| compound | symmetry | functional | spin-only magnetisation [T] |
|---|---|---|---|
| KCuVCl₅ | C2/c, monoclinic | r²SCAN + spin-orbit coupling | 0.12 |